formula & space group & method & result \\
\hline
Bi4SSeTe4 & Cm, #8 & rVV10 & volume of the unit cell (20 atoms) 666.6 Å³ \\
CoAm2S2O14Te2 & P-1, #2 & r2SCAN+U & volume of the unit cell 302.8 Å³; number of atoms in the cell 21 \\
VZr2HfN4 & C2/m, #12 & PET-OMat-S (machine-learned potential) & volume of the unit cell 181.0 Å³; number of atoms in the cell 16 \\
CoPt3 & P63/mmc & r²SCAN & volume of the unit cell 116.2 Å³; number of atoms in the cell 8 \\